DFT results

CsCl-type YAg was studied in anisotropic Eliashberg theory in r2SCAN, where its superconducting temperature by anisotropic Eliashberg theory in r2SCAN, with any correction for spin-orbit coupling equals 0.0 K.

orthorhombic Sc₅AsS₄ (Immm) was studied in anisotropic Eliashberg theory in r2SCAN, where its superconducting temperature by anisotropic Eliashberg theory in r2SCAN, with any correction for spin-orbit coupling equals 4.4 K.